First-principles data

V2Se9 [C2/c], neutral V vacancy, V-rich by r2SCAN+rVV10 -> defect formation energy without geometry optimisation 5.15 eV, ΔM_tot 1 μB
Zr4GeSSe9 [Cm] by r2SCAN+D3(BJ) -> mean distance between the zirconium site and the 6 closest atoms 2.672 Å
Nb2IrPtSi2 [P21/c], 2 + 2 superlattice by PET-OMat-S (machine-learned potential) -> enthalpy of formation -0.85 eV/atom
TbTlTe₂ [R3̄m] by r2SCAN with spin–orbit coupling (remark: The undoped crystal's own electrons and holes change the coefficient by 10 μV/K or more up to 10¹⁸ per cm³ at 900 K, and the second set's often at heavier doping and lower temperature too. Those values hang on the gap, and on giving electrons and holes the same relaxation time. r2SCAN usually makes a gap too narrow. In the DFT code and without spin-orbit coupling, HSE06 gives these bands a gap of 0.94 eV) -> Seebeck coefficient at zero doping and 600 K with 1/τ(E) ∝ DOS(E) 512 uV/K, Seebeck coefficient at zero doping and 900 K with 1/τ(E) ∝ DOS(E) 337 uV/K
TaNb4W4 [I4/mmm] by DFT-r2SCAN -> shear modulus G 71.0 GPa, Young's modulus (Y) 193 GPa, Poisson's coefficient ν 0.36, calculated density 14 g/cm3, bulk modulus 233 GPa, elastic anisotropy (universal index) 0.42
VMnFeIr [F-43m] by DFT-r2SCAN -> real permittivity ε′ at 633 nm -5.6, imaginary permittivity ε″ at 633 nm 39
hexagonal dichromium nitride, -0.8% uniaxial strain parallel to [0001] by DFT (LDA) -> mean density of states in a window of roughly ±0.2 eV centred on EF 1.022 states/eV per atom
Ba₄Te₂SeS [P2/m] by r2SCAN with spin–orbit coupling -> Seebeck coefficient at zero doping and T = 900 K -525 uV/K
Sn₃ZnRh₂Ca₂ [Cm] by DFT-r2SCAN -> spectral width of the hyperbolic regime 0.00 eV, avg. Im ε_inter for λ from 800 to 2500 nm 29
monoclinic ZrO2 [P21/c], Ca on Zr's site next to interstitial F by DFT-r2SCAN (remark: Ca_Zr–F_i(-1) can rearrange into a lower defect; the host may rearrange around Ca_Zr–F_i(-1); Ca_Zr–F_i can rearrange into a lower defect; the host may rearrange around Ca_Zr(0); F_i can rearrange into a lower defect) -> pairing energy (Ca_Zr× + Fᵢ′ ⇌ (Ca_Zr–Fᵢ)′, energy cost of separating the pair) 1.69 eV
Ti5Sn3As [P63/mcm] by DFT-r2SCAN -> Vzz at the Sn nucleus -11.6 ×10²¹ V/m², asymmetry parameter η of the Sn EFG tensor 0.91, Vzz at the As nucleus 13.3 ×10²¹ V/m², asymmetry parameter η of the As EFG tensor 0.00, modulus of the arsenic nuclear quadrupole coupling e²Qq/h 100 MHz, highest nuclear quadrupole resonance frequency of arsenic 50.2 MHz
RuCaPF [P4/nmm] by DFT-r2SCAN -> enthalpy of formation -2.24 eV/atom
CoFeP [P6̄2m] by DFT-r2SCAN -> volume-normalized absorption cross section of a small nanosphere in water (400–700 nm) 12 μm²/μm³, volume-normalized absorption cross section of a small nanosphere in water (700–1350 nm) 3.0 μm²/μm³
Cu2ZnGeTeS3 [Cm] by DFT-r2SCAN (remark: signs depend on the cell's orientation) -> piezoelectric charge coefficient d11 0.6 pC/N, piezoelectric charge coefficient d12 0.2 pC/N, piezoelectric charge coefficient d13 -0.8 pC/N, piezoelectric charge coefficient d15 0.8 pC/N, piezoelectric charge coefficient d24 0.9 pC/N, piezoelectric charge coefficient d26 0.0 pC/N
KTl2UCl8 [P2/m] by r2SCAN+rVV10 -> enthalpy of formation -1.76 eV/atom
IrAlO₄ [I4₁md] by DFT-r2SCAN -> Pugh ratio (K/G) 1.95, longitudinal sound velocity 7.25 km s⁻¹, speed of sound (transverse waves) 4.00 km s⁻¹, Debye-averaged speed of sound 4.46 km s⁻¹, ΘD 622 K, κph,min 1.9 W m⁻¹ K⁻¹
AuAg2SnBi [P3m1] by DFT-HSE06 -> calculated band gap Eg 0.00 eV
Ta₂HfC₂ [Immm] by DFT-HSE06 -> incompressibility 231 GPa
TiGe₂ (111) on an Y₂C (0001) substrate by r2SCAN+rVV10 -> work per unit area to separate the interface into two free surfaces 2.66 J m⁻², shortest distance across the interface 2.83 Å, contact potential difference 0.46 eV
Fe₁₇Y₂C₃ [R3̄m] by DFT-r2SCAN -> ρλ figure of merit along the worst transport axis 26.6 ×10⁻¹⁶ Ω m², spin polarization of the current 52 %
ScAuSn (100)/OsAs₂ (101) heterojunction by r2SCAN+rVV10 with HSE06 band edges -> hole barrier from ScAuSn into OsAs₂ 0.56 eV, electron barrier from OsAs₂ into ScAuSn -0.54 eV
Sn₈Co [P6̄2m] by DFT-r2SCAN -> Fermi-level density of states g(EF) in the presence of SOC 0.54 per eV per atom
InTe [I4/mcm], Er substituting for In (4-fold site), 1 in 16 by TM (remark: doubtful) -> total magnetization of the cell 2.652 μB, highest spin moment of any atom 2.572 μB
barium chromate [P2₁/c] by DFT-r2SCAN -> density of states effective mass for electrons 12 m0, CB effective density of states at 300 K 1.1e+21 cm⁻³, energy separation to the next conduction band 0.00 eV, effective hole mass 6.7 m0, hole DOS mass mdh 5.7 m0, effective DOS Nv (T = 300 K) 3.4e+20 cm⁻³
Cd₂SnSTe₂ [Imm2], in the SnGe₂STe₂ lattice by vdW-DF2 -> calculated band gap Eg 0.00 eV
C₁₀H₃₀N₄NiO₆ [P1̄] by DFT-HSE06 -> calculated minimum vertical gap between the valence and conduction bands 5.14 eV
CoCa₂TeO₆ [P2₁/c] by r2SCAN+U -> ΔE_hull 0.0 meV/atom, calculated density 5.11 g/cm3, spin-orbit-corrected formation energy per atom -2.248 eV/atom
calcium indium sulfide [Cccm] by DFT-r2SCAN -> Vzz at the Ca nucleus -1.32 ×10²¹ V/m², asymmetry parameter η of the Ca EFG tensor 0.39, modulus of the calcium nuclear quadrupole coupling e²Qq/h 1.30 MHz, highest nuclear quadrupole resonance frequency of calcium 0.274 MHz, Vzz at the In nucleus -10.9 ×10²¹ V/m², asymmetry parameter η of the In EFG tensor 0.66
HgLiCsF₄ [P2₁/m] by DFT-r2SCAN -> enthalpy of formation -2.42 eV/atom
Ga₂CrS₄ [P3̄m1], -1.5% equibiaxial strain in (0001) by r2SCAN+rVV10 -> volume 19.8 Å3/atom
BaNa₄Si₂Se₆ [C2] by r2SCAN+rVV10 -> effective mass of holes at 8° to the ab-plane normal 1.2 m0, hole eff. mass (b direction) 2.3 m0, hole effective mass mh* at 8° from [100] 6.0 m0
full-Heusler AlAu₂Sc by DFT-r2SCAN -> magnetization M 0.00 μB per atom